crystal; method; superconducting gap Δ [meV]; superconducting London penetration depth [nm]; ξ [nm]; Sommerfeld constant γ including the electron-phonon factor (1 + λ) [mJ/(K² mol of formula units)]; spin-summed Fermi-level DOS [per eV per atom]; ħΩ_p [eV]
A15 V3Sb; PBEsol + spin-orbit coupling; 0.031; 110; 1100; 5.8; 0.45; 2.0